Crystal	Space group	Functional	Result
Ag2CeCaCl8	No. 10	r2SCAN+rVV10 shifted to the HSE06 gap	theoretical onset above band gap 0.02 eV; onset of direct absorption at 10 per μm 1.69 eV; direct absorption at 589 nm 17 per μm; efficiency of an ideal solar cell 0.5 μm thick by direct absorption 31.8 %
Ba2GeP2	P21/c	r2SCAN+rVV10 shifted to the HSE06 gap	theoretical onset above band gap 0.28 eV; onset of direct absorption at 10 per μm 1.63 eV; direct absorption at 589 nm 15 per μm; efficiency of an ideal solar cell 0.5 μm thick by direct absorption 23.3 %
VMnTlBr6	No. 5	r2SCAN+U+rVV10 shifted to the HSE06 gap	theoretical onset above band gap 0.16 eV; onset of direct absorption at 10 per μm 3.94 eV; direct absorption at 589 nm 3.5 per μm; efficiency of an ideal solar cell 0.5 μm thick by direct absorption 21.7 %
Li2Cu2PoO6	C2/m	r2SCAN shifted to the HSE06 gap	theoretical onset above band gap 0.16 eV; onset of direct absorption at 10 per μm 3.08 eV; direct absorption at 589 nm 0.00 per μm; efficiency of an ideal solar cell 0.5 μm thick by direct absorption 12.9 %
InGaTe3	P21/c	r2SCAN+rVV10 shifted to the HSE06 gap	theoretical onset above band gap 0.48 eV; onset of direct absorption at 10 per μm 1.98 eV; direct absorption at 589 nm 12 per μm; efficiency of an ideal solar cell 0.5 μm thick by direct absorption 21.7 %
BiPb2LiO4	No. 59	r2SCAN+rVV10 shifted to the HSE06 gap	theoretical onset above band gap 0.33 eV; onset of direct absorption at 10 per μm 3.82 eV; direct absorption at 589 nm 0.00 per μm; efficiency of an ideal solar cell 0.5 μm thick by direct absorption 4.4 %
PbTlO2Br	No. 11	r2SCAN+rVV10 shifted to the HSE06 gap	theoretical onset above band gap 0.11 eV; onset of direct absorption at 10 per μm 2.96 eV; direct absorption at 589 nm 0.86 per μm; efficiency of an ideal solar cell 0.5 μm thick by direct absorption 19.1 %
SrGeIrO6	No. 163	r2SCAN shifted to the HSE06 gap	theoretical onset above band gap 0.12 eV; onset of direct absorption at 10 per μm 2.11 eV; efficiency of an ideal solar cell 0.5 μm thick by direct absorption 23.8 %